[r²SCAN] CaRh6SiSb3 (space group P-6m2, #187): ħω_p (intraband, unscreened) = 3.06 eV, minimum Drude plasma frequency over polarization directions = 2.94 eV, lowest plasmon energy = 19.24 eV, fraction of incident sunlight absorbed by an opaque specimen = 47 %, visible light transmittance of a 10 nm film = 23 %, spectral extent of optical hyperbolicity = 0.00 eV
[r²SCAN] Rh8Pt (space group I4/mmm): ħω_p (intraband, unscreened) = 8.69 eV, minimum Drude plasma frequency over polarization directions = 8.62 eV, lowest plasmon energy = 8.87 eV, −ε′/ε″ (633 nm) = 1.2, fraction of incident sunlight absorbed by an opaque specimen = 16 %, visible light transmittance of a 10 nm film = 11 %
[r²SCAN] V6NiIr (space group Pm-3): ħω_p (intraband, unscreened) = 2.85 eV, lowest plasmon energy = 11.39 eV, −ε′/ε″ (633 nm) = 0.27, fraction of incident sunlight absorbed by an opaque specimen = 33 %, visible light transmittance of a 10 nm film = 13 %, average interband ε₂ between 800 and 2500 nm = 70
[r²SCAN] TaV3C2As2 (space group P3m1, #156): ħω_p (intraband, unscreened) = 4.02 eV, minimum Drude plasma frequency over polarization directions = 3.84 eV, lowest plasmon energy = 21.78 eV, −ε′/ε″ (633 nm) = 0.03, fraction of incident sunlight absorbed by an opaque specimen = 43 %, visible light transmittance of a 10 nm film = 25 %
[r²SCAN] Sr3Ag2O5 (space group Immm, #71): ħω_p (intraband, unscreened) = 2.92 eV, minimum Drude plasma frequency over polarization directions = 0.43 eV, lowest plasmon energy = 2.37 eV, interband absorption onset energy = 2.21 eV, width of the transparent region above the plasmon frequency = 0.00 eV, fraction of incident sunlight absorbed by an opaque specimen = 66 %
[r²SCAN] MgNbIr2 (space group P4/mmm, #123): ħω_p (intraband, unscreened) = 6.59 eV, minimum Drude plasma frequency over polarization directions = 6.09 eV, lowest plasmon energy = 16.19 eV, −ε′/ε″ (633 nm) = 0.10, fraction of incident sunlight absorbed by an opaque specimen = 39 %, visible light transmittance of a 10 nm film = 23 %
[r²SCAN] Hf2AuAl2 (space group P4/mbm, #127): ħω_p (intraband, unscreened) = 2.72 eV, minimum Drude plasma frequency over polarization directions = 1.94 eV, lowest plasmon energy = 14.44 eV, fraction of incident sunlight absorbed by an opaque specimen = 49 %, visible light transmittance of a 10 nm film = 21 %, spectral extent of optical hyperbolicity = 0.17 eV
[r²SCAN] Fe2CoAl (space group P4mm, #99): ħω_p (intraband, unscreened) = 3.02 eV, minimum Drude plasma frequency over polarization directions = 0.96 eV, lowest plasmon energy = 17.31 eV, fraction of incident sunlight absorbed by an opaque specimen = 41 %, visible light transmittance of a 10 nm film = 17 %, spectral extent of optical hyperbolicity = 0.00 eV